Computed values

| Compound | Space group | Theory | Remark | Result |
|---|---|---|---|---|
| ReAl6 | Cmcm | PET-OMAD-S (machine-learned potential) | - | volume of the unit cell 449.4 Å³; number of atoms in the cell 28 |
| delafossite YCuO2 | R-3m | LDA | - | volume of the unit cell (hexagonal axes) 176.0 Å³; number of formula units Z 3; volume per atom 14.67 Å³ |
| intermetallic YAu₃ | Pmmn | rev-vdW-DF2 | - | volume of the unit cell 157.9 Å³; number of formula units Z 2 |
| Ga3AlP2Sb2 | P3m1 | r2SCAN | - | volume of the unit cell (8 atoms) 195.4 Å³; volume per atom 24.43 Å³ |
| Ga2SSe2 | Imm2 | r2SCAN | - | volume of the unit cell (10 atoms) 243.1 Å³ |
| 2H-TaSe2 | P63/mmc | r²SCAN+rVV10 | - | volume of the unit cell (Z = 2) 134.8 Å³; volume per atom 22.46 Å³ |
| calcium hafnium tantalum oxide (Ca₂Hf₃Ta₂O₁₃) | P1 | r2SCAN | - | volume of the unit cell (Z = 1) 235.0 Å³ |
| AgReO4 | I41/amd | r2SCAN | - | volume of the unit cell (24 atoms) 380.2 Å³ |
| lithium iron fluoride (LiFeF₆) | R3̄ | PBEsol0 | - | volume of the unit cell (hexagonal axes, 24 atoms) 279.5 Å³; volume per atom 11.64 Å³ |
| thallium calcium chloride (Tl₂Ca₃Cl₈) | C2/m | r²SCAN+rVV10 | - | volume of the unit cell 821.1 Å³; number of atoms in the cell 26 |
| LaYTiO5 | Pnma | r²SCAN+rVV10 | - | volume of the unit cell 457.0 Å³; number of atoms in the cell 32; volume per atom 14.28 Å³ |
| arsenic(II) sulfide | P6₃mc | LDA | doubtful | volume of the unit cell (4 atoms) 90.56 Å³; volume per atom 22.64 Å³ |
| manganese selenophosphate | C2/m | r²SCAN+rVV10 | - | volume of the unit cell (Z = 4) 472.2 Å³; volume per atom 23.61 Å³ |
| Y3MgSn2 | P-62m | r2SCAN | - | volume of the unit cell (Z = 3) 496.8 Å³ |
| magnesium zirconium oxide (MgZr₃O) | Cmcm | r2SCAN | - | volume of the unit cell 370.2 Å³; number of formula units Z 4; volume per atom 18.51 Å³ |
| intermetallic RhGa | P2₁3 | PET-MAD-S 1.6 (machine-learned potential) | - | volume of the unit cell (Z = 4) 112.6 Å³ |
| intermetallic IrCoCuAl₃ | P4mm | HSE06 | - | volume of the unit cell 76.47 Å³; number of atoms in the cell 6 |
| strontium magnesium tetrafluoride | P2₁ | PBE | - | volume of the unit cell 999.4 Å³; number of formula units Z 12 |
| B12 Be1 H12 | C2/c | HSEsol | - | volume of the unit cell (Z = 4) 1121 Å³ |
| gold | - | PET-OMat-S (machine-learned potential) | - | volume of the unit cell 71.76 Å³; number of atoms in the cell 4; volume per atom 17.94 Å³ |
| C1 O5 Pb3 | Pnma | r²SCAN+rVV10 | - | volume of the unit cell 592.9 Å³; number of atoms in the cell 36 |
| As4 Cs1 K1 Mg4 Rb2 | I4mm | vdW-DF2 | - | volume of the unit cell 742.0 Å³; number of formula units Z 2 |
| intermetallic Pd₂CuSn₄ | R3̄m | PBEsol | - | volume of the unit cell (hexagonal axes) 429.3 Å³; number of atoms in the cell 21 |
| Pb4 S3 Se2 Sn1 | Imm2 | HSE06 | - | volume of the unit cell 546.5 Å³; number of atoms in the cell 20 |
| alpha-BeCl2 | Ibam | LDA | - | volume of the unit cell 241.4 Å³; number of atoms in the cell 12; volume per atom 20.12 Å³ |
| thallium nickel selenide (Tl₂Ni₃Se₄) | Fmmm | r2SCAN | - | volume of the unit cell 814.1 Å³; number of atoms in the cell 36; volume per atom 22.61 Å³ |
| Ca2CuNiN2 | Pmmm | r2SCAN | - | volume of the unit cell (6 atoms) 89.22 Å³ |
| Ga1 Ge2 Nd1 O7 | P2₁/c | r2SCAN | - | volume of the unit cell 547.8 Å³; number of atoms in the cell 44; volume per atom 12.45 Å³ |
| zinc vanadium nitride (Zn₂VN₃) | Cmc2₁ | PET-MAD-S 1.6+D3(BJ) (machine-learned potential) | - | volume of the unit cell 271.3 Å³; number of formula units Z 4; volume per atom 11.30 Å³ |
| rubidium gallium tungsten fluoride (Rb₂GaWF₆) | Fm3̄m | r²SCAN+U | - | volume of the unit cell 736.8 Å³; number of atoms in the cell 40 |
| Zn2TeS | I-42d | HSE06 | - | volume of the unit cell 385.6 Å³; number of atoms in the cell 16; volume per atom 24.10 Å³ |
| BiNbO4 | Cmc21 | SCAN | - | volume of the unit cell (24 atoms) 434.9 Å³ |